Simulation summary

## Mg2SnS (space group R-3m)
r²SCAN results
average partial charge on magnesium by Bader partitioning: 1.63 e
average partial charge on tin by Bader partitioning: -1.45 e
average partial charge on sulfur by Bader partitioning: -1.80 e

## AcZnSnH (space group P3m1)
HSE06 results
calculated band gap: 0.7 eV

## Zr5InSn3 (space group P63/mcm)
r²SCAN results
unscreened intraband plasma energy: 2.66 eV
lowest unscreened intraband plasma energy over electric-field directions: 1.94 eV
lowest plasmon energy ħω_pl: 15.71 eV
fraction of incident sunlight absorbed by an opaque specimen: 48 %
light transmittance τ_v of a 10 nm layer: 26 %
bandwidth of hyperbolic dispersion: 0.00 eV

## NaYS2 (space group R-3m), conduction electrons
r2SCAN with spin–orbit coupling results
maximum S²σ/τ at 300 K: 13 ×10¹⁰ W/(m K² s)
maximum S²σ/τ at 600 K: 35 ×10¹⁰ W/(m K² s)
maximum S²σ/τ at 900 K: 63 ×10¹⁰ W/(m K² s)

## Pd2CuGa (space group I4/mmm)
r²SCAN results
plasma frequency: 7.09 eV
root-mean-square Fermi velocity: 10.7 ×10⁵ m/s
figure of merit ρ_0λ: 10.6 ×10⁻¹⁶ Ω m²
minimum plasma frequency: 6.08 eV
Drude plasma energy (maximum over directions): 8.77 eV
resistivity scaling figure of merit ρλ for the best axis: 7.12 ×10⁻¹⁶ Ω m²

## pyrochlore Tm2Ru2O7
r²SCAN results
K/G: 2.15
P-wave velocity V_P: 6.43 km/s
transverse acoustic velocity: 3.44 km/s
Debye-averaged speed of sound: 3.85 km/s
characteristic Debye temperature Θ: 507 K
minimum phonon thermal conductivity: 1.5 W/mK

## SrCdGe (space group Pnma), holes
r2SCAN with spin–orbit coupling results
remark: The undoped crystal's own electrons and holes change the coefficient by 10 μV/K or more up to 10²⁰ per cm³ at 300 K, up to 10²⁰ at 600 K and up to 10²¹ at 900 K, and the second set's often at heavier doping and lower temperature too. Those values, of which some even have their sign reversed, hang on the overlap, and on giving electrons and holes the same relaxation time. r2SCAN can close a real gap. HSE06 gives these bands no gap
maximum S²σ/τ at 300 K: 2.8 ×10¹⁰ W/(m K² s)
maximum S²σ/τ at 600 K: 8.2 ×10¹⁰ W/(m K² s)
maximum S²σ/τ at 900 K: 15 ×10¹⁰ W/(m K² s)

## BaPdTe (space group I41md), electrons
HSE06 with spin–orbit coupling results
Seebeck coefficient (1e+18 cm⁻³ doping, 600 K): -755 uV/K
Seebeck coefficient (1e+19 cm⁻³ doping, 600 K): -557 uV/K
Seebeck coefficient (1e+20 cm⁻³ doping, 600 K): -360 uV/K
Seebeck coefficient (1e+21 cm⁻³ doping, 600 K): -168 uV/K